First-principles data

At the DFT-PBEsol level, a neutral Ge antisite on the Si site (site 4 of 6) in Si2CGe [Cm, No. 8] (36-atom cell) shows an average outward breathing displacement of the defect's nearest neighbours of 0.047 angstrom and a maximum change in position of a host atom of 0.103 angstrom.
At the DFT-r2SCAN level, a neutral Si monovacancy (next to 2 Ge and 2 Si) in SiGe [I-4m2, No. 119] (30-atom cell) shows an average outward breathing displacement of the defect's nearest neighbours of -0.207 angstrom and a maximum change in position of a host atom of 0.345 angstrom.
At the DFT-PBE level, a neutral Si monovacancy (next to 4 Si) in GeSi3 [P2/m, No. 10] (32-atom cell) shows an average outward breathing displacement of the defect's nearest neighbours of -0.166 angstrom and a maximum change in position of a host atom of 0.393 angstrom.
At the PBE+D3(BJ) level, a neutral Hf monovacancy (next to 3 Se and 3 Te) in Hf2SeTe3 [P3m1, No. 156] (24-atom cell) shows an average outward breathing displacement of the defect's nearest neighbours of 0.136 angstrom and a maximum change in position of a host atom of 1.817 angstrom.
According to DFT-PBEsol, a neutral Sb monovacancy (site 4 of 4) in gallium aluminum antimonide (Ga5Al2Sb7) [Imm2, No. 44] (28-atom cell) has an average outward breathing displacement of the defect's nearest neighbours of -0.417 angstrom and a maximum change in position of a host atom of 1.244 angstrom.